Computed values

r2SCAN+rVV10 gives SiO2–B2O3 glass (88.9 mol% SiO2, 11.1 mol% B2O3) (remark: a learned potential made the glass; the cells have voids) a harmonic heat capacity at 500 K of 1.00 J g⁻¹ K⁻¹ and a harmonic heat capacity at 600 K of 1.08 J g⁻¹ K⁻¹.
HISS+SOC gives Zn2RuNb (P4/mmm) a calculated E_gap of 0.00 eV.